First-principles data

Within r²SCAN, Ca5O15V4 (space group P321, trigonal) is found to have a volume of the unit cell (Z = 1) of 263.8 Å³.
Within SevenNet-0 (machine-learned potential), Al4NiPt2 (space group R-3m, rhombohedral) is found to have a volume of the unit cell (hexagonal axes, Z = 3) of 316.3 Å³ and a volume per atom of 15.06 Å³.
Pt2MnGa (space group Fm-3m) was studied in CHGNet 0.3.0 (machine-learned potential), where its volume of the unit cell (16 atoms) equals 241.5 Å³.
Within MACE-MPA-0 (machine-learned potential), Br6Cs2Th (space group Fm-3m, cubic) is found to have a volume of the unit cell (36 atoms) of 1562 Å³.